Calculated properties

At the r2SCAN meta-GGA level, a dilute Cu solute in Hf9V11Si10 [Pmm2] shows a Cu solution energy E_sol of 1.14 eV, an enthalpy of dissolution per Cu atom at saturation of 1.14 eV, a Cu impurity relaxation volume Ω_rel of 0.3 Å3 and a ΔH_sol(saturation) − ΔH_sol(elemental reference) of 0.00 eV. At the r2SCAN meta-GGA level, Cu in dilute solid solution in AlB2-type uranium diboride shows a Cu solution energy E_sol of 2.60 eV, an enthalpy of dissolution per Cu atom at saturation of 2.60 eV, a Cu impurity relaxation volume Ω_rel of 10.1 Å3 and a ΔH_sol(saturation) − ΔH_sol(elemental reference) of 0.00 eV.